DFT results

formula & symmetry & case & functional & remark & result \\
\hline
Ba2LaZn2TaO8 & P4/mmm & mobile holes (h⁺) & r2SCAN+SOC & The undoped crystal's own electrons and holes change the coefficient by 10 μV/K or more up to 10¹⁸ per cm³ at 300 K, up to 10¹⁹ at 600 K and up to 10²⁰ at 900 K, and the second set's often at heavier doping and lower temperature too. Those values, of which some even have their sign reversed, hang on the gap, and on giving electrons and holes the same relaxation time. r2SCAN usually makes a gap too narrow. HSE06 gives these bands a gap of 1.27 eV & thermopower S with 1e+18 carriers/cm³ at 900 K -38 μV/K; thermopower S with 1e+19 carriers/cm³ at 900 K 5 μV/K; thermopower S with 1e+20 carriers/cm³ at 900 K 203 μV/K; thermopower S with 1e+21 carriers/cm³ at 900 K 84 μV/K \\
Ba3SmRhO6 & R-3c & - & r2SCAN shifted to the HSE06 gap & - & refractive index in the long-wavelength limit 2.11; high-frequency relative permittivity 4.45; refractive index n (λ = 589 nm) 2.17; long-wavelength refractive-index anisotropy 0.109; birefringence Δn at 589 nm 0.125; ν_d 25 \\
Ga2AlInP4 & Amm2 & - & GGA-PBEsol & - & frequency of the lowest Γ-point optical mode (negative values denote imaginary frequencies) 61.48 1/cm \\
Rb2CdI2Cl2 & I4/mmm & - & r2SCAN+rVV10 & - & energy above the ground-state hull 0.0 meV per atom; E_coh per atom 2.87 eV per atom; density ρ 4.09 g/cm3; ΔE_f with SOC -1.644 eV per atom \\
SrAu2Si & Cmcm & - & r2SCAN meta-GGA & - & average QTAIM atomic volume of Sr 18.7 Å^3; average QTAIM atomic volume of Au 26.3 Å^3; average QTAIM atomic volume of Si 15.1 Å^3 \\
Sc2GaSi & P2_1/m & - & r2SCAN meta-GGA & - & worst-axis ρ_0λ 45.3 ×10⁻¹⁶ Ω m² \\
LuNiSn4 & Cmmm & (130) face, top layer Sn, then Sn and NiSn & r2SCAN meta-GGA & - & work function φ 4.4 eV \\
Sc2PBi & P6_3/mmc & P = 1.5 GPa & MACE-MPA-0 (machine-learned potential) & - & frequency of the lowest Γ-point optical mode (negative values denote imaginary frequencies) 56.65 1/cm \\
BiRuO4 & Pc & at a temperature of 300 K & r2SCAN meta-GGA & - & median v_g of heat-carrying phonons along the κ_max direction 1.8 km/s; τ_median of heat carriers along the axis of largest κ 3.8 ps \\
ordered Cs0.5K0.5NaSe & P4mm & - & GGA-PBEsol & - & C13 16.59 GPa; C33 29.57 GPa; C44 7.24 GPa; Poisson's ratio ν_H in the Hill approximation 0.304; speed of sound (longitudinal, polycrystalline) 3.143 km/s; transverse acoustic velocity v_T in polycrystalline form 1.667 km/s \\
CsLiSnAs2 & C2/m & - & r2SCAN+rVV10 & - & m*_h,b 0.34 m_e; m_h* (∥ a) 5.0 m_e; hole effective mass perpendicular to the ab plane 34 m_e \\
Sc5Cu & C2/m & - & r2SCAN meta-GGA & - & d_NN(Sc–Cu) 2.73 Å; shortest Sc–Sc distance 3.05 Å \\
Ba5Mg4Zn4 & I4/m & - & r2SCAN meta-GGA & - & worst-axis ρ_0λ 45.9 ×10⁻¹⁶ Ω m² \\
CsTlI2 & P4/mmm & - & r2SCAN+rVV10 & - & d_NN(Tl–I) 3.69 Å; d_NN(Cs–I) 3.86 Å \\
HfNb3Ru4 & Pmmm & 99Ru Mössbauer spectrum & r2SCAN meta-GGA & - & ⟨δ⟩ relative to Ru metal 0.00 mm/s \\
filled β-Mn-type Mo3Pd2N & - & isolated Cu solute atom & r2SCAN meta-GGA & it replaces Pd; with a chemical potential of -0.17 eV for the replaced atom & ΔH_sol (elemental solute reference) -0.16 eV \\
CuC6F5 & Cmcm & - & HSE06+BSE & - & binding energy E_b of the lowest-energy direct exciton 1.452 eV; lowest optically allowed excitonic transition energy 2.691 eV; refractive index at 589 nm including excitonic effects 2.012 \\
Ba2AuZn3 & Fmmm & Cu dopant on an Au site, 1 out of 4 & vdW-DF-cx & doubtful: it relaxed to a cell whose proportions differ from the given one's by over 8% & DOS within ~0.4 eV of E_F 0.627 states/eV per atom \\
ordered AlP0.75Sb0.25 & Amm2 & [100] axis strained uniaxially by -1.2% & r2SCAN meta-GGA & - & a-axis length 3.943 Å; lattice constant b 7.999 Å; length of lattice vector c 11.36 Å; density ρ 2.990 g/cm3; mean nearest-neighbour distance 2.404 Å; minimum first-shell coordination distance d_min of P 2.358 Å \\
CaC2-type barium carbide & - & - & r2SCAN meta-GGA & - & effective mass of electrons 0.51 m_e \\
Zr2TiAs2 & P4/mbm & - & r2SCAN meta-GGA & - & bulk modulus K 134 GPa \\
Mg2HgTe3 & Imm2 & (130) face & r2SCAN meta-GGA & - & surface energy σ 0.4 J/m^2 \\
Hf4Ti3Nb & Pmm2 & - & r2SCAN meta-GGA & - & energy width ΔE of the hyperbolic window 0.00 eV; average interband ε₂ between 800 and 2500 nm 43 \\
Ba2CdAsP & Cmc2_1 & - & r2SCAN+rVV10 & - & m_h* (∥ a) 0.24 m_e; m*_h,b 0.88 m_e; m_h* (∥ c) 1.2 m_e \\
FeSbO2Br & P2_1 & - & r2SCAN+U+rVV10 shifted to the HSE06 gap & - & optical absorption edge at 1 μm⁻¹ (direct transitions only) 3.50 eV; calculated absorption onset energy minus bandgap 0.35 eV; optical absorption edge at 10 μm⁻¹ (direct transitions only) 4.38 eV; α_direct at λ = 589 nm 0.00 per μm; limiting efficiency of a 0.5-micrometre-thick solar cell based on the direct absorption spectrum 1.4 % \\
Mg3TaIr4 & Im-3m & - & r2SCAN meta-GGA & - & density ρ 14.20 g/cm3; decomposition energy (negative if stable) 45 meV per atom; E_coh per atom 5.77 eV per atom; total DOS at the Fermi energy 0.25 per eV per atom \\
sodium gallate & R-3m & - & HSE06 hybrid DFT & without LO-TO splitting & top zone-centre optical mode 586 1/cm \\
V(SO4)2 & C2/m & at 300 K & r2SCAN+U+rVV10 & - & cubic force at classical thermal amplitudes (% of harmonic) 13 \\
HfAg & P4/nmm & - & HSEsol & - & enthalpy of formation -0.1 eV per atom \\
La2CuPdO6 & P21/c & - & r2SCAN meta-GGA & - & calculated E_CBM − E_VBM in the gapped spin channel 1.62 eV \\
CoNiGa2 & P4/mmm & - & r2SCAN meta-GGA & - & ε_2 at 0.5 eV excluding the intraband (Drude) term 11; ε_2 at 0.75 eV excluding the intraband (Drude) term 9.8; ε_2 at 1 eV excluding the intraband (Drude) term 9.5; ε_2 at 1.25 eV excluding the intraband (Drude) term 9.3; ε_2 at 1.5 eV excluding the intraband (Drude) term 10; ε_2 at 2 eV excluding the intraband (Drude) term 10 \\
YCuZnSi2 & I-4m2 & - & r2SCAN meta-GGA & - & second-order elastic constant C11 191 GPa; second-order elastic constant C12 47.1 GPa; second-order elastic constant C13 82.3 GPa; second-order elastic constant C33 183 GPa; second-order elastic constant C44 55.5 GPa; second-order elastic constant C66 51.6 GPa \\